Task: estimate the HSE06 result for Sc3GeS2 (P-3m1, #164).
Answer: unit-cell volume 112.7 Å³, number of formula units Z 1 and volume per atom 18.79 Å³

Task: estimate the r2SCAN result for Y4MnSn8 (Pmm2, #25).
Answer: volume of the unit cell 334.5 Å³, number of atoms in the cell 13 and volume per atom 25.73 Å³

Task: estimate the r2SCAN+U result for VO2F (Pmma, #51).
Answer: conventional cell volume (8 atoms) 116.5 Å³

Q: What does r2SCAN give for Sc3CoNi2Sb3 (Imm2)?
A: The unit-cell volume (18 atoms) is 336.4 Å³.

Q: What does HISS give for Pd3Se4 (C2/m, #12)?
A: The cell volume is 272.8 Å³ and the number of atoms in the cell is 14.

Q: What does r2SCAN give for Bi3O4F (P2/c, #13)?
A: The unit cell volume is 289.4 Å³ and the number of formula units Z is 2.

Q: What does PET-MAD-S 1.6 (machine-learned potential) give for SrMgNI (P-3m1, #164)?
A: The unit cell volume (Z = 2) is 176.0 Å³.

Q: What does PBEsol give for Ca2ZnTe3 (Immm, #71)?
A: The unit cell volume (Z = 2) is 343.3 Å³.

Q: What does PET-OMat-S (machine-learned potential) give for Au2GaAsSe4 (I-4, #82)?
A: The unit-cell volume (16 atoms) is 430.1 Å³.

Task: estimate the PBE result for TiPdSb (P4/nmm, #129).
Answer: unit cell volume (Z = 2) 112.3 Å³

Task: estimate the r2SCAN result for Mg2ZrO4 (C2/m).
Answer: cell volume V 180.6 Å³ and number of atoms in the cell 14

Q: What does PET-OMat-S (machine-learned potential) give for NaMnAs (P4/nmm, #129)?
A: The cell volume V (6 atoms) is 111.8 Å³.

Q: What does SOGGA11 give for SnPb3STe3 (Pmm2, #25)?
A: The unit cell volume (Z = 1) is 250.4 Å³.

Q: What does r2SCAN give for NaMgGa4 (Immm, #71)?
A: The cell volume (12 atoms) is 232.2 Å³ and the volume per atom is 19.35 Å³.

Q: What does LDA give for SiCl3 (R-3)?
A: The cell volume (hexagonal axes, 24 atoms) is 572.2 Å³ and the volume per atom is 23.84 Å³.

Q: What does r2SCAN give for Ge-IV?
A: The cell volume V is 337.8 Å³ and the number of atoms in the cell is 16.

Task: estimate the r2SCAN+U result for HgZnNi2F8 (Cmmm, #65).
Answer: volume of the conventional unit cell 301.0 Å³ and number of formula units Z 2

Q: What does PET-OMAD-S (machine-learned potential) give for WP (I4_1md, #109)?
A: The conventional cell volume (8 atoms) is 114.3 Å³ and the volume per atom is 14.28 Å³.

Q: What does r2SCAN+rVV10 give for NaBe6Br13 (R-3)?
A: The unit cell volume (hexagonal axes) is 1579 Å³ and the number of atoms in the cell is 60.

Q: What does HSE06 give for ThTi3O8 (P2/c, #13)?
A: The cell volume V is 272.9 Å³, the number of atoms in the cell is 24 and the volume per atom is 11.37 Å³.

Task: estimate the PBE result for Cd2HgS2Se (P3m1).
Answer: unit cell volume (Z = 1) 165.7 Å³

Q: What does MACE-MPA-0 (machine-learned potential) give for LiAgSe (F-43m, #216)?
A: The conventional cell volume is 249.1 Å³ and the number of atoms in the cell is 12.

Task: estimate the SevenNet-l3i5 (machine-learned potential) result for Zn4SeS2Te (I-4).
Answer: conventional cell volume 371.5 Å³ and number of formula units Z 2

Task: estimate the r2SCAN+rVV10 result for HfAg5 (P4/mmm, #123).
Answer: volume of the conventional unit cell 105.9 Å³, number of formula units Z 1 and volume per atom 17.65 Å³

Q: What does LDA give for Cd3ZnS2Se2 (Cmm2, #35)?
A: The unit cell volume is 386.4 Å³ and the number of atoms in the cell is 16.

Task: estimate the PET-OMAD-S (machine-learned potential) result for InAl5SbAs5 (P3m1).
Answer: conventional cell volume (12 atoms) 296.5 Å³

Q: What does r2SCAN+rVV10 give for Cs2Sc6Se6S3 (P-31m, #162)?
A: The unit cell volume is 434.4 Å³ and the number of atoms in the cell is 17.

Task: estimate the r2SCAN+D3(BJ)-ATM result for In3IrAu2 (P4/mmm, #123).
Answer: cell volume V 112.1 Å³ and number of atoms in the cell 6

Task: estimate the r2SCAN result for W2MnB2 (Cmmm, #65).
Answer: unit cell volume 108.0 Å³ and number of formula units Z 2

Q: What does r2SCAN give for Ac2Sn2O7 (Cmc2_1, #36)?
A: The conventional cell volume is 649.4 Å³ and the number of formula units Z is 4.

Q: What does MACE-MPA-0 (machine-learned potential) give for Ag6SnSb (P-6m2, #187)?
A: The volume of the conventional unit cell (Z = 1) is 158.4 Å³.

Q: What does r2SCAN give for Mo5GeB2 (I4/mcm, #140)?
A: The volume of the conventional unit cell (32 atoms) is 411.2 Å³.